We ran AM05 on MgGaAlSe4 in I-4, tetragonal and found that its volume of the conventional unit cell (Z = 2) is 357.8 Å³.
When MgHf5Ir6 in Immm is calculated with r²SCAN, the unit-cell volume (24 atoms) is 407.0 Å³.
When Ti2NbN4 in Cmmm, orthorhombic is calculated with PBEsol, the unit cell volume is 149.7 Å³, the number of atoms in the cell is 14 and the volume per atom is 10.69 Å³.
When Al4Sn3Ta3S20 in P1, triclinic is calculated with r²SCAN, the unit cell volume is 651.9 Å³, the number of atoms in the cell is 30 and the volume per atom is 21.73 Å³.